NaPdCl4 in No. 14 / DFT-HSE06 / sizes of the largest moments within atomic spheres (Pd) 0.57 μB / sizes of the largest moments within atomic spheres (Cl) 0.16 μB
ZnNb4Te8 in F-43m / DFT-HSE06 / sizes of the largest moments within atomic spheres (Nb) 0.91 μB
K2Ni3PdF12 in No. 166 / DFT-HSE06 / sizes of the largest moments within atomic spheres (Ni) 1.74 μB
Cs2V2O5 in No. 12 / DFT-HSE06 / sizes of the largest moments within atomic spheres (V) 0.71 μB
AgS2O7 in No. 2 / DFT-HSE06 / sizes of the largest moments within atomic spheres (Ag) 0.58 μB
La2Co2Ge2C in No. 12 / DFT-HSE06 / sizes of the largest moments within atomic spheres (Co) 1.54 μB
Cs2UBr5F in No. 8 / DFT-HSE06 / sizes of the largest moments within atomic spheres (U) 1.60 μB
Sc6BTe5 in No. 12 / DFT-HSE06 / sizes of the largest moments within atomic spheres (Sc) 0.22 μB / sizes of the largest moments within atomic spheres (B) 0.13 μB
Fr3KCd2F9 in No. 164 / DFT-HSE06 / sizes of the largest moments within atomic spheres (F) 0.11 μB / sizes of the largest moments within atomic spheres (Cd) 0.10 μB
Ba4CaMo3O12 in No. 71 / DFT-HSE06 / sizes of the largest moments within atomic spheres (Mo) 0.95 μB
LiVP2O7 in No. 4 / DFT-HSE06 / sizes of the largest moments within atomic spheres (V) 1.55 μB
YW2MoO8 in No. 13 / DFT-HSE06 / sizes of the largest moments within atomic spheres (Mo) 1.66 μB / sizes of the largest moments within atomic spheres (W) 0.39 μB
CoPdO4 in No. 14 / DFT-HSE06 / sizes of the largest moments within atomic spheres (Co) 0.92 μB
Sr2RuNbO6 in I4/m / DFT-HSE06 / sizes of the largest moments within atomic spheres (Ru) 0.63 μB
Yb2NiIrO6 in C2/m / DFT-HSE06 / sizes of the largest moments within atomic spheres (Ni) 1.67 μB / sizes of the largest moments within atomic spheres (Yb) 0.98 μB / sizes of the largest moments within atomic spheres (Ir) 0.48 μB
hollandite-type RbCr4O8 / DFT-HSE06 / sizes of the largest moments within atomic spheres (Cr) 2.04 μB / sizes of the largest moments within atomic spheres (O) 0.21 μB